Computed values

vanadium cobalt carbide V₂CoC (R3m); PET-OMat-S (machine-learned potential); volume of the unit cell (hexagonal axes, Z = 3): 130.5 Å³
Ca₂Zn(BO₃)₂ (C2/m); r²SCAN; volume of the unit cell (Z = 2): 229.5 Å³
Tm-Mg compound TmMg (Pm3̄m); PET-OMat-S (machine-learned potential); volume of the unit cell (2 atoms): 52.60 Å³
Zr2Ag (Cmmm); EAM (force field); volume of the unit cell: 256.8 Å³; number of formula units Z: 4
In4PAs3 (P-43m); MS2; volume of the unit cell: 221.1 Å³; number of atoms in the cell: 8
zirconium titanium nitride ZrTi₃N₄ (I4/mmm); GGA-PBEsol; volume of the unit cell: 160.1 Å³; number of formula units Z: 2
layered hexagonal scandium(III) nitride; LDA; volume of the unit cell (4 atoms): 51.34 Å³; volume per atom: 12.83 Å³
Ta-Rh compound TaRh (Pmma); GGA-PBEsol; volume of the unit cell: 185.7 Å³; number of formula units Z: 6
Cs₂Cr₂Cl₅F (Cc); r2SCAN+U; volume of the unit cell (Z = 4): 1087 Å³; volume per atom: 27.17 Å³
iron nickel selenide FeNi₂Se₄ (Fd3̄m); LDA; volume of the unit cell (56 atoms): 915.1 Å³; volume per atom: 16.34 Å³
zinc tin oxide Zn₂Sn₃O₈ (C2/m); GGA-PBEsol; volume of the unit cell: 321.9 Å³; number of formula units Z: 2; volume per atom: 12.38 Å³
TmAgP₂Se₆ (P3̄1c); r2SCAN+rVV10; volume of the unit cell: 501.4 Å³; number of formula units Z: 2; volume per atom: 25.07 Å³
Ta-Mo-W compound TaMoW₂ (Pmmm); SCAN; volume of the unit cell: 63.91 Å³; number of formula units Z: 1
magnesium boride Mg₂B (P3̄m1); r²SCAN; volume of the unit cell: 94.98 Å³; number of formula units Z: 2; volume per atom: 15.83 Å³
hafnium molybdenum nitride HfMo₂N₃ (P3̄m1); GGA-PBE; volume of the unit cell (Z = 2): 128.0 Å³
BiSbP₂ (Pm); GGA-PBEsol; volume of the unit cell: 95.00 Å³; number of atoms in the cell: 4
zirconium silicon telluride (ZrSiTe) (P4/nmm); r2SCAN+rVV10; volume of the unit cell: 134.0 Å³; number of formula units Z: 2; volume per atom: 22.33 Å³
CsTl₂SbO₄ (Pmn2₁); r2SCAN+rVV10; volume of the unit cell: 376.5 Å³; number of formula units Z: 2; volume per atom: 23.53 Å³
Cr4CP3 (C2); r²SCAN; volume of the unit cell (Z = 4): 352.2 Å³
Ta-Al compound TaAl (Cmcm); HSE06; volume of the unit cell: 132.3 Å³; number of formula units Z: 4
HfZrS4 (C2/m); rev-vdW-DF2; volume of the unit cell: 266.1 Å³; number of formula units Z: 2
Ti-Mn compound Ti₅Mn₄ (I4/mmm); GGA-PBEsol; volume of the unit cell (18 atoms): 238.3 Å³; volume per atom: 13.24 Å³
gold cobalt phosphide AuCoP (P4/nmm); r2SCAN+rVV10; volume of the unit cell (6 atoms): 82.56 Å³
Pt-Ta-Nb compound Pt₄Ta₃Nb (I4/mmm); PET-MAD-S 1.6 (machine-learned potential); volume of the unit cell: 258.7 Å³; number of formula units Z: 2